Computed values

- gallium nitride (GaN), (Sc_Ga–Ge_Ga) defect complex: hybrid DFT (HSE06) net magnetic moment of the defect with charge +1 0 μ_B
- alpha-aluminum oxide [R-3c], (H_i–C_Al) defect complex: hybrid DFT (HSE06) (remark: C_Al–H_i(-4) can rearrange into a lower defect; some electrons of C_Al–H_i(-4) may be the host's own; C_Al–H_i(-4) may not be converged) net magnetic moment of the defect with charge -4 0 μ_B
- monoclinic hafnia, (N_i–H_i) defect complex: hybrid DFT (HSE06) (remark: H_i–N_i can rearrange into a lower defect) net magnetic moment of the defect with charge +4 0 μ_B, net magnetic moment of the defect with charge +3 1 μ_B, net magnetic moment of the defect with charge +2 0 μ_B, net magnetic moment of the defect with charge 0 0 μ_B
- α-tin monoxide [P4/nmm], (N_O–Ga_Sn) defect complex: hybrid DFT (HSE06) net magnetic moment of the defect with charge 0 0 μ_B, net magnetic moment of the defect with charge -2 0 μ_B